Crystal & Symmetry & Theory & Result \\
\hline
ZnAu$_{2}$Mn & Fm$\bar{3}$m, #225 & DFT (PBEsol) & cell volume (16 atoms) 246.0 Å³; volume per atom 15.38 Å³ \\
Ru4Pd4Sb3As & P-43m & optB86b-vdW & cell volume 215.3 Å³; number of atoms in the cell 12; volume per atom 17.94 Å³ \\
rock-salt PbSe & Fm$\bar{3}$m, #225 & DFT (PBE) & cell volume 240.2 Å³; number of formula units Z 4 \\
BiIn$_{2}$ & P6$_{3}$/mmc, #194 & DFT (PBE) & cell volume (6 atoms) 179.4 Å³ \\